DFT results

SnAt2 (P6_3mc, No. 186) was studied in HSE, where its computed least direct gap equals 1.51 eV, its computed band gap with spin-orbit coupling equals 0.85 eV and its computed least direct gap with spin-orbit coupling equals 0.85 eV.
O1-cobalt dioxide (at a temperature of 600 K) was studied in r²SCAN+U+rVV10, where its frequency below which heat is carried (50%) equals 152 cm-1 and its frequency below which heat is carried (90%) equals 353 cm-1.
Within r²SCAN+rVV10, SiSeS (Cmmm) (at 300 K) is found to have a median speed (heat carriers along the best direction) of 3.2 km/s and a median lifetime (heat carriers along the best direction) of 7.0 ps.
A La atom occupying a Ca lattice site in calcium metagermanate (CaGeO3) (P-1, No. 2) (Wyckoff position 2i (0.24, 0.27, 0.49), at the chemical potential limit that most favours the defect) was studied in r²SCAN with HSE06 band edges (remark: further charges may be stable), where its formation energy with Fermi level at valence band top (charge +1) equals -3.46 eV.
Within r²SCAN+rVV10 with HSE06 band edges, a Zr atom occupying a Hf lattice site in hafnium disulfide (HfS2) (P6_3/mmc, No. 194) (at the allowed chemical potentials that minimize its formation energy) is found to have a formation energy with Fermi level in mid gap of 0.27 eV.
Ba2Cu2Sn (C2/c) was studied in r²SCAN, where its field gradient Vzz (Ba) equals 8.40 ×10²¹ V/m², its field gradient's asymmetry (Ba) equals 0.47, its quadrupole coupling size (Ba) equals 47.9 MHz, its highest NQR line (Ba) equals 24.8 MHz, its field gradient Vzz (Cu) equals 9.01 ×10²¹ V/m² and its field gradient's asymmetry (Cu) equals 0.41.
lanthanum disilicate (001) on a calcium sulfide (100) substrate was studied in r²SCAN+rVV10, where its work of separation equals 0.659 J/m² and its shortest distance across equals 2.33 Å.
Within r²SCAN+rVV10, Nb3WSe8 (Cm, No. 8) is found to have a barrier to sliding of 1.74 meV/Å² and a barrier to sliding, at the harder gap if there are two of 1.74 meV/Å².
A chemically disordered alloy of Ba(Fe0.75Ir0.25)2P2 (I4/mmm, No. 139) was studied in r²SCAN, where its energy of formation equals -0.84 eV/atom.
FeVAsO6 (P42nm) was studied in HSE, where its computed band gap equals 2.95 eV.
La6P2OSe3 (C2/m) was studied in r²SCAN+rVV10, where its elastic constant (C46) equals -11.9 GPa.
Within r²SCAN, Pt5Ga3/silicon (110) is found to have an interface energy of -0.83 J/m².